Simulation summary

crystal & symmetry & theory & remark & result \\
\hline
iron germanide Fe5Ge & P-3m1 & r2SCAN & - & volume of the unit cell 71.70 Å³; number of formula units Z 1 \\
intermetallic YSc3Ru6Ni2 & R3m & MACE-MPA-0 (machine-learned potential) & - & cell volume (hexagonal axes, 36 atoms) 587.6 Å³; volume per atom 16.32 Å³ \\
tantalum zirconium titanium silicide TaZrTi2Si4 & Pmmm & PBEsol & - & cell volume V 123.1 Å³; number of atoms in the cell 8 \\
W3Ru & Pm-3n & rMS-RPBEl & - & unit cell volume 123.2 Å³; number of formula units Z 2; volume per atom 15.39 Å³ \\
ordered Sn0.5Ge0.5 & I-4m2 & r2SCAN & - & volume of the unit cell (4 atoms) 92.25 Å³ \\
lanthanum bismuth oxide LaBiO3 & R3c & r2SCAN & - & unit-cell volume (hexagonal axes) 513.9 Å³; number of formula units Z 6; volume per atom 17.13 Å³ \\
KBiO2 & Fdd2 & r²SCAN+rVV10 & - & volume of the conventional unit cell 582.1 Å³; number of atoms in the cell 32 \\
Ca4ClF7 & Pm & mBEEF & - & volume of the conventional unit cell 193.0 Å³; number of atoms in the cell 12 \\
titanium tantalum hafnium silicide Ti2TaHfSi4 & Pmmm & vdW-DF & - & unit cell volume 132.2 Å³; number of atoms in the cell 8 \\
Ta2TiCN2 & Cm & PBE & - & cell volume 274.2 Å³; number of atoms in the cell 24 \\
TiGeO3 & R-3 & HSE06+D3 & - & volume of the conventional unit cell (hexagonal axes, 30 atoms) 402.6 Å³; volume per atom 13.42 Å³ \\
MgSiO3 (magnesium metasilicate) & R3c & r2SCAN & - & unit cell volume (hexagonal axes, Z = 6) 250.5 Å³; volume per atom 8.350 Å³ \\
In3Al2BN6 & P3m1 & PET-OMAD-S (machine-learned potential) & - & unit cell volume 146.4 Å³; number of atoms in the cell 12 \\
intermetallic Nb2Pt3 & Immm & PET-MAD-S 1.6 (machine-learned potential) & - & unit cell volume 161.0 Å³; number of atoms in the cell 10; volume per atom 16.10 Å³ \\
Zr3PtNiZnAl3 & P-6 & HISS & - & unit cell volume 152.0 Å³; number of atoms in the cell 9; volume per atom 16.88 Å³ \\
GaAlO3 & R3c & r2SCAN & - & volume of the unit cell (hexagonal axes, 30 atoms) 271.2 Å³; volume per atom 9.040 Å³ \\
BaBiO2Br & I4mm & r2SCAN & - & unit-cell volume 228.5 Å³; number of atoms in the cell 10; volume per atom 22.85 Å³ \\
lithium manganese rhenium oxide LiMn2ReO6 & R3 & r2SCAN & - & unit cell volume (hexagonal axes) 311.1 Å³; number of atoms in the cell 30 \\
scandium iridium germanide ScIr4Ge2 & P42/mnm & r2SCAN & - & conventional cell volume 223.9 Å³; number of atoms in the cell 14; volume per atom 15.99 Å³ \\
bcc potassium metal & - & LDA & - & conventional cell volume 128.1 Å³; number of atoms in the cell 2; volume per atom 64.07 Å³ \\
hafnium zinc gallium nitride Hf4ZnGaN2 & P-6m2 & PBEsol & - & conventional cell volume (Z = 1) 121.3 Å³ \\
AgFeOTe & R3m & PET-OMat-S (machine-learned potential) & not the ground state & cell volume V (hexagonal axes) 251.6 Å³; number of formula units Z 3 \\
ordered HfSe1.25S0.75 & Pm & vdW-DF2 & - & unit cell volume (12 atoms) 324.9 Å³ \\
Sc7InN8 & Cmmm & PET-MAD-S 1.6 (machine-learned potential) & - & unit cell volume 366.0 Å³; number of atoms in the cell 32 \\
AlB2N2P & I-4m2 & vdW-DF2 & - & volume of the unit cell (Z = 2) 117.7 Å³; volume per atom 9.811 Å³ \\
potassium sodium arsenide KNa2As & Fm-3m & r2SCAN & - & cell volume (Z = 4) 394.2 Å³ \\
thallium cadmium bromide Tl2CdBr4 & Pbam & r²SCAN+rVV10 & - & conventional cell volume 450.4 Å³; number of formula units Z 2 \\
strontium protactinium oxide SrPa2O6 & Immm & r2SCAN & - & unit-cell volume 244.3 Å³; number of atoms in the cell 18 \\
Ca2Si3O8 & P-1 & HSE06 & - & volume of the conventional unit cell (Z = 4) 913.1 Å³ \\
ruthenium silicide Ru5Si & P2/m & PBEsol & - & volume of the conventional unit cell (6 atoms) 79.60 Å³ \\
intermetallic MgRh2Al & P4/mmm & PET-OMAD-S (machine-learned potential) & - & volume of the unit cell 54.83 Å³; number of formula units Z 1 \\
NaMn23O48 & Cmmm & r²SCAN+U & - & unit cell volume 1346 Å³; number of atoms in the cell 144; volume per atom 9.350 Å³ \\